Within r2SCAN meta-GGA, Fe3NiIr2 [Cmmm] is found to have a V_zz(Ni) of -0.63 ×10²¹ V/m², a Ni quadrupolar coupling magnitude of 2.47 MHz and a highest Ni NQR frequency of 1.23 MHz. Zr2Se2S [Immm] was studied in r2SCAN meta-GGA, where its V_zz(Zr) equals 4.01 ×10²¹ V/m², its Zr quadrupolar asymmetry parameter η_Q equals 0.48, its Zr quadrupolar coupling magnitude equals 17.1 MHz, its highest Zr NQR frequency equals 4.92 MHz, its V_zz(Se) equals 1.37 ×10²¹ V/m² and its Se quadrupolar asymmetry parameter η_Q equals 0.36. C8H24O4P2S [P42/nmc] was studied in r2SCAN+rVV10, where its V_zz(S) equals -0.025 ×10²¹ V/m², its S quadrupolar asymmetry parameter η_Q equals 0.00, its S quadrupolar coupling magnitude equals 0.042 MHz and its highest S NQR frequency equals 0.021 MHz. MnZr2TaO8 [C2/m] was studied in r2SCAN+U, where its V_zz(Mn) equals 2.84 ×10²¹ V/m², its Mn quadrupolar asymmetry parameter η_Q equals 0.23, its Mn quadrupolar coupling magnitude equals 22.6 MHz, its highest Mn NQR frequency equals 6.72 MHz, its V_zz(Zr) equals 5.09 ×10²¹ V/m² and its Zr quadrupolar asymmetry parameter η_Q equals 0.93. Within r2SCAN+rVV10, C8H8O4Zn [P-1] is found to have a V_zz(Zn) of -3.52 ×10²¹ V/m², a Zn quadrupolar asymmetry parameter η_Q of 0.65, a Zn quadrupolar coupling magnitude of 10.4 MHz and a highest Zn NQR frequency of 2.92 MHz. BaCu8P4 [I4/m] was studied in r2SCAN meta-GGA, where its V_zz(Ba) equals 7.68 ×10²¹ V/m², its Ba quadrupolar asymmetry parameter η_Q equals 0.00, its Ba quadrupolar coupling magnitude equals 43.8 MHz, its highest Ba NQR frequency equals 21.9 MHz, its V_zz(P) equals -1.47 ×10²¹ V/m² and its P quadrupolar asymmetry parameter η_Q equals 0.68. Within r2SCAN meta-GGA, Na2PbUS4 [P2/m] is found to have a V_zz(Pb) of 2.08 ×10²¹ V/m² and a Pb quadrupolar asymmetry parameter η_Q of 0.17. Sc5Pd4In [P4/mmm] was studied in r2SCAN meta-GGA, where its V_zz(In) equals -7.13 ×10²¹ V/m², its In quadrupolar asymmetry parameter η_Q equals 0.00, its In quadrupolar coupling magnitude equals 133 MHz and its highest In NQR frequency equals 22.2 MHz. Within r2SCAN meta-GGA, ScMgHfFe [P4mm] is found to have a V_zz(Fe) of 1.67 ×10²¹ V/m² and a Fe quadrupolar asymmetry parameter η_Q of 0.00. Within r2SCAN meta-GGA, Pt12In3Bi [P4/mmm] is found to have a V_zz(Bi) of 8.59 ×10²¹ V/m², a Bi quadrupolar asymmetry parameter η_Q of 0.00, a Bi quadrupolar coupling magnitude of 87.7 MHz and a highest Bi NQR frequency of 14.6 MHz. CsKMn2Cl6 [C2/c] was studied in r2SCAN+U+rVV10, where its V_zz(Cs) equals 4.35 ×10²¹ V/m², its Cs quadrupolar asymmetry parameter η_Q equals 0.12, its Cs quadrupolar coupling magnitude equals 0.360 MHz, its highest Cs NQR frequency equals 0.077 MHz, its V_zz(K) equals -0.72 ×10²¹ V/m² and its K quadrupolar asymmetry parameter η_Q equals 0.00. Ba3Pd6Sb2As [P-3m1] was studied in r2SCAN+rVV10, where its V_zz(Sb) equals -12.0 ×10²¹ V/m², its Sb quadrupolar asymmetry parameter η_Q equals 0.00, its Sb quadrupolar coupling magnitude equals 158 MHz, its highest Sb NQR frequency equals 47.4 MHz, its V_zz(As) equals 11.4 ×10²¹ V/m² and its As quadrupolar asymmetry parameter η_Q equals 0.00. Within r2SCAN+rVV10, Cs2CeAs2O6 [C2/m] is found to have a V_zz(As) of -22.6 ×10²¹ V/m², an As quadrupolar asymmetry parameter η_Q of 0.02, an As quadrupolar coupling magnitude of 170 MHz and a highest As NQR frequency of 84.8 MHz. Sr3Rh4Ge4 [I-43m] was studied in r2SCAN meta-GGA, where its V_zz(Ge) equals -10.1 ×10²¹ V/m², its Ge quadrupolar asymmetry parameter η_Q equals 0.00, its Ge quadrupolar coupling magnitude equals 47.9 MHz and its highest Ge NQR frequency equals 7.99 MHz. Within r2SCAN+rVV10, Tl3Se2S [Immm] is found to have a V_zz(Se) of -12.8 ×10²¹ V/m², a Se quadrupolar asymmetry parameter η_Q of 0.03, a V_zz(S) of -6.35 ×10²¹ V/m², a S quadrupolar asymmetry parameter η_Q of 0.08, a S quadrupolar coupling magnitude of 10.7 MHz and a highest S NQR frequency of 5.34 MHz. Within r2SCAN meta-GGA, calcium magnesium nitride (CaMg2N2) [P-3m1] is found to have a V_zz(Ca) of -1.14 ×10²¹ V/m², a Ca quadrupolar asymmetry parameter η_Q of 0.00, a Ca quadrupolar coupling magnitude of 1.13 MHz, a highest Ca NQR frequency of 0.241 MHz, a V_zz(Mg) of 1.55 ×10²¹ V/m² and a Mg quadrupolar asymmetry parameter η_Q of 0.00. ScMgAgSn [Pmmm] was studied in r2SCAN meta-GGA, where its V_zz(Sc) equals 1.00 ×10²¹ V/m², its Sc quadrupolar asymmetry parameter η_Q equals 0.77, its Sc quadrupolar coupling magnitude equals 5.33 MHz, its highest Sc NQR frequency equals 1.07 MHz, its V_zz(Mg) equals -0.89 ×10²¹ V/m² and its Mg quadrupolar asymmetry parameter η_Q equals 0.93. Sc3Ni4Al2 [C2/m] was studied in r2SCAN meta-GGA, where its V_zz(Al) equals 4.09 ×10²¹ V/m², its Al quadrupolar asymmetry parameter η_Q equals 0.16, its Al quadrupolar coupling magnitude equals 14.5 MHz and its highest Al NQR frequency equals 4.32 MHz. AgMnCl4 [C2/c] was studied in r2SCAN+U+rVV10, where its V_zz(Ag) equals -3.58 ×10²¹ V/m², its Ag quadrupolar asymmetry parameter η_Q equals 0.58, its V_zz(Mn) equals 1.76 ×10²¹ V/m², its Mn quadrupolar asymmetry parameter η_Q equals 0.65, its Mn quadrupolar coupling magnitude equals 14.0 MHz and its highest Mn NQR frequency equals 3.94 MHz. GeMoO4 [I41md] was studied in r2SCAN+U, where its V_zz(Ge) equals 3.37 ×10²¹ V/m², its Ge quadrupolar asymmetry parameter η_Q equals 0.78, its Ge quadrupolar coupling magnitude equals 16.0 MHz, its highest Ge NQR frequency equals 2.52 MHz, its V_zz(Mo) equals 17.9 ×10²¹ V/m² and its Mo quadrupolar asymmetry parameter η_Q equals 0.72. Cs2AgZn(SCN)5 [Pmn2_1] was studied in r2SCAN meta-GGA, where its V_zz(Cs) equals -6.82 ×10²¹ V/m², its Cs quadrupolar asymmetry parameter η_Q equals 0.71, its Cs quadrupolar coupling magnitude equals 0.566 MHz, its highest Cs NQR frequency equals 0.115 MHz, its V_zz(Ag) equals -3.77 ×10²¹ V/m² and its Ag quadrupolar asymmetry parameter η_Q equals 0.70. Within r2SCAN+rVV10, K3Sr2USe6 [C2/m] is found to have a V_zz(Sr) of 2.29 ×10²¹ V/m², a Sr quadrupolar asymmetry parameter η_Q of 0.05, a Sr quadrupolar coupling magnitude of 16.9 MHz and a highest Sr NQR frequency of 2.81 MHz. Within r2SCAN+rVV10, Ta2VS6 [C2/m] is found to have a V_zz(Ta) of -11.8 ×10²¹ V/m², a Ta quadrupolar asymmetry parameter η_Q of 0.06, a Ta quadrupolar coupling magnitude of 907 MHz, a highest Ta NQR frequency of 194 MHz, a V_zz(V) of -2.68 ×10²¹ V/m² and a V quadrupolar asymmetry parameter η_Q of 0.02. Ca2Rh2Al [Immm] was studied in r2SCAN meta-GGA, where its V_zz(Al) equals 4.46 ×10²¹ V/m², its Al quadrupolar asymmetry parameter η_Q equals 0.47, its Al quadrupolar coupling magnitude equals 15.8 MHz and its highest Al NQR frequency equals 4.56 MHz. Within r2SCAN meta-GGA, ScHfIrGa [P4mm] is found to have a V_zz(Ga) of 1.43 ×10²¹ V/m², a Ga quadrupolar asymmetry parameter η_Q of 0.00, a Ga quadrupolar coupling magnitude of 5.93 MHz and a highest Ga NQR frequency of 2.97 MHz. Within r2SCAN+rVV10, Ba4HfAs4 [P4_2/nmc] is found to have a V_zz(Ba) of -3.81 ×10²¹ V/m², a Ba quadrupolar asymmetry parameter η_Q of 0.95, a Ba quadrupolar coupling magnitude of 21.7 MHz, a highest Ba NQR frequency of 12.4 MHz, a V_zz(Hf) of 3.42 ×10²¹ V/m² and a Hf quadrupolar asymmetry parameter η_Q of 0.00. Within r2SCAN meta-GGA, Be2Sn2As3P [C2] is found to have a V_zz(P) of -7.97 ×10²¹ V/m² and a P quadrupolar asymmetry parameter η_Q of 0.53. CaAg4Zn2Al [R-3m] was studied in r2SCAN meta-GGA, where its V_zz(Ca) equals -0.49 ×10²¹ V/m², its Ca quadrupolar asymmetry parameter η_Q equals 0.00, its Ca quadrupolar coupling magnitude equals 0.479 MHz, its highest Ca NQR frequency equals 0.103 MHz, its V_zz(Zn) equals 3.21 ×10²¹ V/m² and its Zn quadrupolar asymmetry parameter η_Q equals 0.00. Within r2SCAN meta-GGA, SrYPt2As2 [P63/mmc] is found to have a V_zz(Sr) of -2.17 ×10²¹ V/m², a Sr quadrupolar asymmetry parameter η_Q of 0.00, a Sr quadrupolar coupling magnitude of 16.0 MHz, a highest Sr NQR frequency of 2.67 MHz, a V_zz(Y) of -0.28 ×10²¹ V/m² and an Y quadrupolar asymmetry parameter η_Q of 0.00. Within r2SCAN meta-GGA, Dy3Co2Ge4 [C2/m] is found to have a V_zz(Co) of 4.76 ×10²¹ V/m², a Co quadrupolar asymmetry parameter η_Q of 0.89, a Co quadrupolar coupling magnitude of 48.4 MHz and a highest Co NQR frequency of 9.49 MHz. Within r2SCAN meta-GGA, Rb2AmTa2O7 [I4/mmm] is found to have a V_zz(Rb) of 2.84 ×10²¹ V/m², a Rb quadrupolar asymmetry parameter η_Q of 0.00, a Rb quadrupolar coupling magnitude of 9.18 MHz, a highest Rb NQR frequency of 4.59 MHz, a V_zz(Ta) of -20.2 ×10²¹ V/m² and a Ta quadrupolar asymmetry parameter η_Q of 0.00. Within r2SCAN meta-GGA, NaSr4B3N6 [Im-3m] is found to have a V_zz(Na) of 0.00 ×10²¹ V/m², a V_zz(Sr) of -6.86 ×10²¹ V/m², a Sr quadrupolar asymmetry parameter η_Q of 0.00, a Sr quadrupolar coupling magnitude of 50.6 MHz, a highest Sr NQR frequency of 8.43 MHz and a V_zz(B) of -3.57 ×10²¹ V/m².